Calculated properties

- monoclinic NiCoB2 [#11]: DFT-PBEsol unit-cell volume 61.66 Å³, number of formula units Z 2, volume per atom 7.707 Å³
- Be5Ti [P6/mmm]: PBEsol+SOC unit-cell volume 55.68 Å³, number of formula units Z 1
- monoclinic InGa2AlN2P2 [#6]: DFT-HSE06 unit-cell volume 130.9 Å³, number of atoms in the cell 8
- orthorhombic InTaO4 [#30]: DFT-HSE06 unit-cell volume (12 atoms) 145.2 Å³
- tetragonal Pb2MnO4 [#114]: optB86b-vdW unit-cell volume 847.3 Å³, number of atoms in the cell 56
- cubic Ti6AgIn [#200]: SevenNet-l3i5 (machine-learned potential) unit-cell volume 140.1 Å³, number of atoms in the cell 8
- orthorhombic NaMoO2(BrO4) [#18]: r2SCAN+rVV10 unit-cell volume (18 atoms) 238.7 Å³
- monoclinic Ba2SrPbTeS3 [#6]: vdW-DF-cx unit-cell volume (8 atoms) 254.6 Å³
- tetragonal Ag2AuIn [#123]: PET-OMat-S (machine-learned potential) unit-cell volume (Z = 1) 75.83 Å³
- Hf2VAl3 [P63/mmc]: DFT-r2SCAN unit-cell volume (Z = 2) 208.8 Å³, volume per atom 17.40 Å³
- beta-TiCl3 [#193]: r2SCAN+rVV10 unit-cell volume (Z = 2) 190.7 Å³
- KPbMgCl6 [P-31c]: r2SCAN+rVV10 unit-cell volume (Z = 2) 521.3 Å³, volume per atom 28.96 Å³
- monoclinic CaCr2O5 [#11]: CHGNet 0.3.0 (machine-learned potential) (remark: not the ground state; doubtful: it relaxed to a cell whose proportions differ from the given one's by over 8%) unit-cell volume (Z = 2) 214.4 Å³, volume per atom 13.40 Å³
- orthorhombic La2CdSi [#47]: DFT-HSE06 unit-cell volume (Z = 1) 110.7 Å³, volume per atom 27.67 Å³
- LiHg2TlTe4 [Fmm2]: DFT-PBEsol unit-cell volume (Z = 4) 1086 Å³
- Ag3Sn6As [P3]: DFT-r2SCAN unit-cell volume 2219 Å³, number of atoms in the cell 80
- trigonal Ba3Au4In2Ga2 [#164]: DFT-r2SCAN unit-cell volume 315.8 Å³, number of atoms in the cell 11
- Sc2ZrN [Immm]: DFT-PBEsol unit-cell volume (8 atoms) 141.9 Å³
- tetragonal Ba2CuO2F2 [#139]: DFT-HSE06 unit-cell volume 224.8 Å³, number of formula units Z 2, volume per atom 16.06 Å³
- trigonal Bi2SbTe3 [#164]: r2SCAN+D4 unit-cell volume (Z = 2) 414.1 Å³, volume per atom 34.51 Å³
- hexagonal FeCo5Ge3 [#193]: DFT-r2SCAN unit-cell volume 209.5 Å³, number of atoms in the cell 18
- monoclinic Sb2S3 [#12]: PBE+D3(BJ) unit-cell volume (10 atoms) 236.2 Å³, volume per atom 23.62 Å³
- orthorhombic LaPt [#63]: PET-OMat-S (machine-learned potential) unit-cell volume 204.1 Å³, number of formula units Z 4, volume per atom 25.51 Å³
- orthorhombic CoNiGeSi [#26]: MACE-MPA-0 (machine-learned potential) unit-cell volume 101.0 Å³, number of formula units Z 2